formula  space group  system  theory  remark  result
Au4HgP10  R3m  -  DFT (r2SCAN)  -  states at Fermi level with spin-orbit coupling 0.43 per eV per atom
SrRuN3  Cmcm  -  PBEsol+DMFT  -  largest lasting moment of a d shell in the paramagnet 0.049 μB; largest instantaneous moment of a d shell 1.578 μB; mass enhancement of the quasiparticles 1.075
Ba4HIN2  R-3m  +2.25% [0001] uniaxial strain  DFT (PBEsol)  doubtful  mean electronic relative permittivity 6.527; long-wavelength refractive index (mean over directions) 2.555
Al3C2NTi6  P6_322  +0.75% biaxial strain parallel to (0001)  PET-OMat-S (machine-learned potential)  -  energy relative to the unstrained cell 1.511 meV/atom; mean in-plane stress, positive in tension 2.317 GPa
Ge4SSe3  Pmn2_1  sulfur vacancy, growth conditions most conducive to defect formation  r2SCAN with HSE06 band edges  further charges may be stable; By its imaginary polar vibration the perfect crystal would distort at 0 K, and these numbers are for the undistorted form  formation energy with Fermi level at valence band top (charge +2) 0.92 eV; formation energy with Fermi level at valence band top (charge +1) 0.91 eV; formation energy with Fermi level at valence band top (charge 0) 0.83 eV
Sc4BiSe3  Pmmm  -  hybrid DFT (HSE06)  -  theoretical band gap 0.00 eV
C2H3ClCuN  Pnma  (001) surface, terminated by 2 H, with C beneath  r2SCAN+rVV10  -  outer atoms move out from slab middle (H) -0.01 Å
PuRb2Se6U  Fm-3m  -  r2SCAN+rVV10  -  states at the Fermi level per eV per atom of its element (U 6d) 0.016; states at the Fermi level per eV per atom of its element (U 5f) 0.53; states at the Fermi level per eV per atom of its element (Pu 6d) 0.011; states at the Fermi level per eV per atom of its element (Pu 5f) 1.90; states at the Fermi level per eV per atom of its element (Se 4p) 0.10
CuZnGaSe3  Cm  -  HISS  -  theoretical band gap 1.62 eV
NbS2  P1  -  r2SCAN+rVV10  -  mean Bader charge (Nb) 1.80 e; mean Bader charge (S) -0.90 e
I6NbTi  C2/m  -  r2SCAN+U+rVV10  -  field gradient Vzz (Nb) 9.56 ×10²¹ V/m²; field gradient's asymmetry (Nb) 0.81; quadrupole coupling size (Nb) 73.9 MHz; highest NQR line (Nb) 11.6 MHz
FeLaN5Th2  I4/mcm  -  hybrid DFT (HSE06)  -  theoretical band gap 0.37 eV
zinc-blende InSb  F-43m  +3.6% uniaxial strain along [110], other dimensions held  DFT (PBEsol)  -  lowest optical phonon at the zone centre (negative if imaginary) 163.7 cm⁻¹
HfIr2Si2  I4/mmm  -  DFT (r2SCAN)  without LO-TO splitting  highest zone-center phonon 589 cm-1
HfTa2V3C6  P4mm  -  HSE03+SOC  -  theoretical band gap 0.00 eV
B3CsH  I4/mmm  -  DFT (PBEsol)  -  bulk modulus 32 GPa
UIrAl  P-62m  -  DFT (r2SCAN)  -  volume 19.0 Å³/atom
EuAuSb  P63/mmc  -  revPBE+D3  -  formation energy -0.86 eV/atom
1L-PbBi2Te4/1L-HfS3  -  -  r2SCAN+rVV10  -  binding energy 15.02 meV/Å²; spacing 3.506 Å
Ga6ScTi  P4/mmm  -  DFT (r2SCAN)  -  volume 16.1 Å³/atom
MnO6RhTa  P4_2nm  -  r2SCAN+U  -  Curie Weiss temperature -43 K
Mn2Al5  P63/mmc  (11-20) surface  DFT (r2SCAN)  -  surface energy 1.52 J/m2
Pt2Se3Tl  P-3m1  -  DFT (r2SCAN)  -  highest phonon frequency 224 cm-1; highest longitudinal phonon frequency at gamma 224 cm-1; mean phonon frequency 137 cm-1; Debye temperature of the mean phonon frequency 263 K; widest phonon gap 7 cm-1; zero point energy 25.5 meV/atom
Y4GeO8  Pnma  -  hybrid DFT (HSE06)  -  theoretical band gap 5.01 eV